Calculated properties

DFT (r2SCAN) gives Ag₄Te₃S₈ (R3̄m) a colour CIELAB (L*) of 72, a colour CIELAB (a*) of 2, a colour CIELAB (b*) of -5 and a colour CIELAB (C*) of 5.

DFT (r2SCAN) predicts that YTiRu₂ (P4/mmm) has a colour CIELAB (L*) of 79, a colour CIELAB (a*) of -4, a colour CIELAB (b*) of 4 and a colour CIELAB (C*) of 6.

DFT (r2SCAN) gives Mg₈Ni₂Ir (C2/m) a colour CIELAB (L*) of 80, a colour CIELAB (a*) of 3, a colour CIELAB (b*) of -4 and a colour CIELAB (C*) of 5.

DFT (r2SCAN) gives SrMgPdZn2 (Imm2) a colour CIELAB (L*) of 90, a colour CIELAB (a*) of -2, a colour CIELAB (b*) of 8 and a colour CIELAB (C*) of 9.

DFT (r2SCAN) gives Sc₃Au₄Sn₄ (Immm) a colour CIELAB (L*) of 79, a colour CIELAB (a*) of -1, a colour CIELAB (b*) of 1 and a colour CIELAB (C*) of 2.

DFT (r2SCAN) predicts that Zr₂Zn₁₅Al₂ (R3̄m) has a colour CIELAB (L*) of 80, a colour CIELAB (a*) of 2, a colour CIELAB (b*) of -2 and a colour CIELAB (C*) of 3.

DFT (r2SCAN) predicts that SrYAu₂Ga₂ (P3̄m1) has a colour CIELAB (L*) of 78, a colour CIELAB (a*) of 1, a colour CIELAB (b*) of 13 and a colour CIELAB (C*) of 13.

DFT (r2SCAN) predicts that Y₄CoAg₃ (P4/mmm) has a colour CIELAB (L*) of 69, a colour CIELAB (a*) of 3, a colour CIELAB (b*) of 3 and a colour CIELAB (C*) of 4.